Computed values

According to r2SCAN with HSE06 band edges, a N-on-O substitution in titanium tin oxide Ti3Sn7O20 [Cmmm] (site 4h at 0.19 0 0.5) has an emission bandwidth at 300 K for hole capture by a center of charge -1 of 0.60 eV.
At the r2SCAN with HSE06 band edges level, an O vacancy in yttrium scandium oxide Y3ScO6 [R-3] (site 18f at 0.03 0.21 0.4) (remark: further charges may be stable) shows an emission bandwidth at 300 K for hole capture by a center of charge +1 of 0.65 eV.
At the r2SCAN+rVV10 with HSE06 band edges level, a F-on-Se substitution in MoSeS [P-3m1] shows a PL band width W(300 K) for electron capture by the +1 state of 0.31 eV.
According to r2SCAN with HSE06 band edges, a F-on-Se substitution in barium copper selenide BaCu2Se2 [Pnma] (site 4c at 0.34 0.25 0.46) has an emission bandwidth at 300 K for hole capture by a center of charge -1 of 0.32 eV.
According to r2SCAN with HSE06 band edges, a Ga vacancy in gallium vanadium oxide GaVO4 [Cmcm] (remark: further charges may be stable) has a PL band width W(300 K) for electron capture by the -2 state of 0.75 eV.
At the r2SCAN+rVV10 with HSE06 band edges level, I vacancy in C10H14Cu2I2N4Se2 [P21/c] shows an emission bandwidth at 300 K for hole capture by a center of charge 0 of 0.51 eV.
At the r2SCAN with HSE06 band edges level, C on N's site in Ba(N3)2 [P21/m] (site 2e at 0.35 0.25 0.89) shows a PL band width W(300 K) for electron capture by the 0 state of 0.56 eV.
At the r2SCAN with HSE06 band edges level, interstitial Li in quartz-type GaPO4 (remark: further charges may be stable) shows an emission bandwidth at 300 K for hole capture by a center of charge 0 of 0.97 eV.
According to r2SCAN+rVV10 with HSE06 band edges, a C-on-O substitution in shcherbinaite (V2O5) (site 2a at 0.25 0.25 0.01) (remark: further charges may be stable) has an emission bandwidth at 300 K for hole capture by a center of charge +3 of 0.46 eV.
According to r2SCAN+rVV10 with HSE06 band edges, interstitial H in Be2Te7Cl6 [Pnnm] has an emission bandwidth at 300 K for hole capture by a center of charge 0 of 0.40 eV.
According to r2SCAN with HSE06 band edges, an Al vacancy in olivine-type MgAl2S4 (site 4a at 0 0 0) has a PL band width W(300 K) for electron capture by the -2 state of 0.42 eV.
According to r2SCAN with HSE06 band edges, P vacancy in InAl3P4 [P-43m] has an emission bandwidth at 300 K for hole capture by a center of charge 0 of 0.35 eV.
At the r2SCAN with HSE06 band edges level, a Ru-on-Nb substitution in ferroelectric LiNbO3 [R3c] shows an emission bandwidth at 300 K for hole capture by a center of charge -1 of 0.62 eV.
At the r2SCAN with HSE06 band edges level, S on Zn's site in wurtzite ZnS [P63mc] shows an emission bandwidth at 300 K for hole capture by a center of charge -1 of 0.50 eV.
At the r2SCAN with HSE06 band edges level, an As vacancy in Ca2BiO2(AsO4) [Cmc21] (remark: further charges may be stable) shows a PL band width W(300 K) for electron capture by the -2 state of 0.59 eV.
At the r2SCAN with HSE06 band edges level, interstitial O in Ba2WO3F4 [Cc] shows a PL band width W(300 K) for electron capture by the +1 state of 0.87 eV.